First-principles data

C7H8N4O (P2_1)
functional: r2SCAN+D3(BJ)
volume of the unit cell (Z = 2): 366.8 Å³

LaBiHI2 (R-3m)
functional: DFT (r2SCAN)
volume of the unit cell (hexagonal axes, 30 atoms): 1017 Å³

CsS3 (P-1)
functional: r2SCAN+rVV10
volume of the unit cell: 482.6 Å³
number of atoms in the cell: 16

lithium dichromate (C2/c)
functional: DFT (r2SCAN)
volume of the unit cell (Z = 4): 568.9 Å³

aluminum fluoride (Pm-3m)
functional: DFT (r2SCAN)
volume of the unit cell: 47.24 Å³
number of formula units Z: 1

Sr3In2Ge4 (C2/m)
functional: DFT (PBEsol)
volume of the unit cell: 465.2 Å³
number of formula units Z: 2
volume per atom: 25.84 Å³

tetragonal tungsten disilicide (I4/mmm)
functional: DFT (PBEsol)
volume of the unit cell (Z = 2): 80.16 Å³

ThTeF2 (R3m)
functional: r2SCAN+D4
volume of the unit cell (hexagonal axes): 246.6 Å³
number of formula units Z: 3

NbSSe (R3m)
functional: r2SCAN+rVV10
volume of the unit cell (hexagonal axes): 189.1 Å³
number of atoms in the cell: 9
volume per atom: 21.01 Å³

MoVS3Se (P3m1)
functional: SCAN+rVV10
volume of the unit cell (Z = 1): 110.5 Å³
volume per atom: 18.42 Å³

Y2Cu4Ga3Sn (P-4m2)
functional: DFT (r2SCAN)
volume of the unit cell: 175.9 Å³
number of formula units Z: 1

CuNbVO6 (P1)
functional: BEEF-vdW
volume of the unit cell: 128.8 Å³
number of atoms in the cell: 9